Simulation summary

We ran r²SCAN on cubic Laves phase GdFe2 and found that its electron occupation of the 5d subshell per gadolinium atom is 2.6, its occupied Gd 5d band center relative to the Fermi level is -1.89 eV, its electron occupation of the 4f subshell per gadolinium atom is 7.0, its occupied Gd 4f band center relative to the Fermi level is -4.59 eV, its electron occupation of the 3d subshell per iron atom is 6.7 and its occupied Fe 3d band center relative to the Fermi level is -2.15 eV.
We ran r2SCAN+rVV10 on Rb4AuBrCl2 [I4/mmm] and found that its electron occupation of the 3p subshell per chlorine atom is 5.8 and its occupied Cl 3p band centre relative to the VBM is -1.63 eV.
When ZrTi2GaC [P4/mmm] is calculated with r²SCAN, the electron occupation of the 4p subshell per gallium atom is 2.6, the occupied Ga 4p band center relative to the Fermi level is -2.34 eV, the electron occupation of the 2p subshell per carbon atom is 3.4 and the occupied C 2p band center relative to the Fermi level is -3.70 eV.
When cubic Hg7SnP4Br6 [P2_13] is calculated with r2SCAN+rVV10, the electron occupation of the 4p subshell per bromine atom is 5.6 and the occupied Br 4p band centre relative to the VBM is -1.62 eV.
We ran r²SCAN on monoclinic intermetallic SrMg9Zn3 [C2/m] and found that its electron occupation of the 3d subshell per zinc atom is 10 and its occupied Zn 3d band center relative to the Fermi level is -7.45 eV.
When monoclinic yttrium nickel germanide Y3Ni2Ge4 [C2/m] is calculated with r²SCAN, the electron occupation of the 4d subshell per yttrium atom is 2.2, the occupied Y 4d band center relative to the Fermi level is -2.64 eV, the electron occupation of the 3d subshell per nickel atom is 8.9, the occupied Ni 3d band center relative to the Fermi level is -2.04 eV, the electron occupation of the 4s subshell per germanium atom is 1.4 and the occupied Ge 4s band center relative to the Fermi level is -8.94 eV.
We ran r2SCAN+U on tetragonal calcium copper vanadium oxide Ca3Cu2V3O12 [I4_1/acd] and found that its electron occupation of the 3d subshell per copper atom is 9.4, its occupied Cu 3d band center relative to the Fermi level is -3.20 eV, its electron occupation of the 3d subshell per vanadium atom is 2.9, its occupied V 3d band center relative to the Fermi level is -5.29 eV, its electron occupation of the 2p subshell per oxygen atom is 5.0 and its occupied O 2p band center relative to the Fermi level is -4.46 eV.
We ran r2SCAN+rVV10 on monoclinic EuBrCl2 [Pm] and found that its electron occupation of the 5d subshell per europium atom is 1.6, its electron occupation of the 4f subshell per europium atom is 6.4, its occupied Eu 4f band center relative to the Fermi level is -0.98 eV, its electron occupation of the 4p subshell per bromine atom is 5.2, its occupied Br 4p band center relative to the Fermi level is -1.35 eV and its electron occupation of the 3p subshell per chlorine atom is 5.4.
When rhombohedral scandium silver carbide Sc2Ag2C [R-3m] is calculated with r²SCAN, the electron occupation of the 3d subshell per scandium atom is 1.8, the electron occupation of the 4d subshell per silver atom is 9.8, the occupied Ag 4d band center relative to the Fermi level is -4.73 eV, the electron occupation of the 2p subshell per carbon atom is 3.5 and the occupied C 2p band center relative to the Fermi level is -2.48 eV.
We ran r²SCAN on Co3Ge2Si [P1] and found that its electron occupation of the 3p subshell per silicon atom is 2.8 and its occupied Si 3p band center relative to the Fermi level is -5.05 eV.
When rhombohedral silver lead mercury chloride Ag2PbHgCl6 [R3] is calculated with r2SCAN+rVV10, the electron occupation of the 4d subshell per silver atom is 9.9, the occupied Ag 4d band centre relative to the VBM is -1.88 eV, the electron occupation of the 6s subshell per lead atom is 2.0, the occupied Pb 6s band centre relative to the VBM is -6.78 eV, the electron occupation of the 6p subshell per lead atom is 1.2 and the electron occupation of the 5d subshell per mercury atom is 10.
We ran r²SCAN on trigonal calcium nickel copper arsenide Ca3Ni2Cu2As4 [P-3m1] and found that its electron occupation of the 4p subshell per arsenic atom is 4.4 and its occupied As 4p band center relative to the Fermi level is -3.32 eV.